## CaCuO3 (space group Pnma), (110) surface
r2SCAN meta-GGA results
remark: perhaps lowered by a distortion
γ_surf: 0.97 J m⁻²

## trigonal CaSn2S3 (space group P-3m1)
r2SCAN meta-GGA results
calculated band gap: 0.68 eV

## orthorhombic Al4P3Sb (space group Amm2), +2% [100] uniaxial strain
r2SCAN meta-GGA results
cell volume per atom: 22.8 Å^3/atom

## tetragonal Nb4WSi3 (space group I4/mcm)
r2SCAN meta-GGA results
average vacancy-set energy: 1.82 eV

## cubic In2O3, aluminum–zinc defect pair (Al(In)–Zn(In))
r2SCAN meta-GGA results
remark: the host may rearrange around Al_In–Zn_In(+1)
(+1/0) CTL above the VBM: 0.14 eV

## CdIn2NpCl8 (space group P2/m)
HSE06 hybrid DFT results
calculated band gap: 1.76 eV

## triclinic Ba2V3HP6O22 (space group P-1)
r2SCAN+U results
DOS effective mass md* of the conduction band: 14 m_0
CB effective density of states at 300 K: 1.3e+21 per cm³
separation between the lowest conduction band and the next one of the same spin: 0.01 eV
separation between Ec↑ and Ec↓: 1.28 eV
hole mass: 16 m_0
valence-band density-of-states effective mass: 5.8 m_0

## triclinic Cs3RbTe3S3 (space group P1)
r2SCAN+rVV10 results
total magnetic moment per atom: 0.00 Bohr magnetons per atom

## monoclinic Ca2MnGeO6 (space group P21/c)
r2SCAN+U results
square root of the per-axis mean-square displacement (MSD) of Ca at 0 K: 0.046 Å
square root of the per-axis mean-square displacement (MSD) of Mn at 0 K: 0.033 Å
square root of the per-axis mean-square displacement (MSD) of Ge at 0 K: 0.032 Å
square root of the per-axis mean-square displacement (MSD) of O at 0 K: 0.054 Å

## orthorhombic Sr2FeGe2O7 (space group P21212)
r2SCAN+U results
remark: without LO-TO splitting
highest phonon wavenumber at q = 0 (without LO–TO splitting): 851 cm⁻¹

## monoclinic Ra4CaU3O12 (space group C2/m)
HSE06 hybrid DFT results
largest magnitude of the magnetisation integrated over one U-centred atomic sphere: 1.57 Bohr magnetons

## orthorhombic Ag2GeBr4 (space group Fdd2)
HSE06 hybrid DFT results
calculated band gap: 2.96 eV

## BaAgAuS2 (space group Cmme)
r2SCAN meta-GGA results
rigidity modulus: 18.8 GPa
Young's modulus: 50.7 GPa
Poisson ratio (ν): 0.35
mass per unit volume: 7.19 g/cm^3
K: 54.4 GPa
AU: 1.8

## ZnInP (space group R-3m)
r2SCAN meta-GGA results
width of the energy range where the principal components of Re ε differ in sign: 0.18 eV
mean ε2 over 800–2500 nm (interband only, no Drude term): 8.9

## tetragonal MgNiO2 (space group P4/mmm)
PBEsol+U results
electronic contribution to the dielectric constant: 4.58
ε_ion: 6.61
index of refraction (n): 2.14
linear birefringence: 0.012
below-gap reflectance: 0.132
αe: 4.78 Å³ per formula unit

## monoclinic NiGeSb2 (space group P21/c)
r2SCAN meta-GGA results
mass per unit volume: 7.16 g/cm^3
ΔE vs. competing phases: 46 meV per atom
atomisation energy per atom: 3.50 eV/atom
electronic density of states at the Fermi level N(EF): 0.07 per eV per atom

## monoclinic MnFe4W3O16 (space group C2)
r2SCAN+U results
bulk modulus: 169 GPa

## tetragonal LuPb2(100) slab (space group I4/mmm), 9.6 Å slab
HSE06 hybrid DFT results
remark: doubtful: it includes the strain energy of another functional's geometry
γ_surf: 0.76 J m⁻²

## monoclinic YAgSeS (space group P21)
r2SCAN+SOC results
undoped Seebeck coefficient at 900 K in the density-of-states scattering model: -178 μV K⁻¹

## GaTiTaO6 (space group P42nm)
TASK results
calculated TASK band gap indirectness (E_dir − Eg): 0.00 eV

## Zr3O3N2 (space group Cmcm), Ni on Zr's site, site 4c at 0 0.19 0.25, in the growth that favours it most
r2SCAN with HSE06 band edges results
formation energy for EF in the middle of the band gap: 4.76 eV

## cubic PtN2 (space group Pa-3), (001) in-plane biaxial strain of -1.6%
HISS results
calculated band gap: 3.47 eV

## monoclinic CrHfCN (space group Cm), iron replacing chromium, 1/8 substitution
r2SCAN meta-GGA results
calculated HOMO-LUMO energy gap ΔEHL: 0.000 eV

## rhombohedral Y3AlO6(11-20) slab (space group R-3), terminated by a half-occupied layer of O over Y, from the bulk band edges
r2SCAN meta-GGA results
VBM depth below vacuum: 5.43 eV

## monoclinic InGaSTe (space group Pm), (001) in-plane biaxial strain of +1%
DFT (PBEsol) results
lowest zone-centre optic mode frequency (negative when imaginary): 39.14 cm⁻¹

## cubic CaIrP (space group P213)
r2SCAN meta-GGA results
density of states at the Fermi energy: 0.19 per eV per atom

## Li4Sr2CaSi2N6 (space group Cm)
r2SCAN meta-GGA results
mass per unit volume: 3.39 g/cm^3
ΔE vs. competing phases: 31 meV per atom
atomisation energy per atom: 4.41 eV/atom

## monoclinic Sc6P2O (space group P21/c)
r2SCAN meta-GGA results
bulk modulus: 95 GPa

## BaAgCuF6 (space group C2)
r2SCAN+U results
total magnetic moment per atom: 0.22 Bohr magnetons per atom

## tetragonal Mg6CdZnO8 (space group P4/mmm), n-type conduction
r2SCAN+SOC results
Seebeck coefficient S at T = 600 K and doping concentration 1e+18 cm⁻³: -445 μV K⁻¹
Seebeck coefficient S at T = 600 K and doping concentration 1e+19 cm⁻³: -252 μV K⁻¹
Seebeck coefficient S at T = 600 K and doping concentration 1e+20 cm⁻³: -92 μV K⁻¹

## monoclinic Rb2NaAl3F12 (space group P21/m)
r2SCAN meta-GGA results
ΔE_hull: 0.0 meV per atom
atomisation energy per atom: 4.98 eV/atom
mass per unit volume: 3.44 g/cm^3

## C16H10CdCl2N10S2 (space group P-1)
r2SCAN+rVV10 shifted to the HSE06 gap results
refractive index in the long-wavelength limit: 1.82
electronic contribution to the dielectric constant: 3.33
real part of the complex refractive index at 589 nm: 1.87
long-wavelength birefringence: 0.459
optical birefringence at 589 nm: 0.502
Abbe value: 23